compound & symmetry & method & average of the 12 shortest interatomic distances from the Sn site [Å] \\
\hline
Fe$_5$Ni$_6$Sn & C2/m & r2SCAN & 2.608 \\